Simulation summary

Compound & Space group & Functional & Remark & Result \\
\hline
InGaAl2S6 & R3 & MACE-MPA-0 (machine-learned potential) & - & unit cell volume (hexagonal axes) 573.2 Å³; number of formula units Z 3 \\
thallium vanadium sulfide & I$\bar{4}$3m & BLYP & - & unit cell volume 500.5 Å³; number of atoms in the cell 16 \\
Ir2CuZn & P4mm & LDA & doubtful: it relaxed to a cell whose proportions differ from the given one's by over 8% & unit cell volume (4 atoms) 51.02 Å³ \\
GeO$_8$Si$_2$Sn & Pmmm & PBE & - & unit cell volume 115.8 Å³; number of formula units Z 1 \\